DFT results

Q: What does PBE0 give for CaC2 [I4/mmm]?
A: The conventional cell volume (Z = 2) is 96.00 Å³.

Q: What does vdW-DF-cx give for AgRuO3 [R-3]?
A: The volume of the conventional unit cell (hexagonal axes) is 372.3 Å³ and the number of atoms in the cell is 30.